Calculated properties

formula; symmetry; method; Mg-site bond length averaged over the 6 nearest neighbours [Å]
Ba2CaMgSe4; P2/m; r2SCAN; 2.917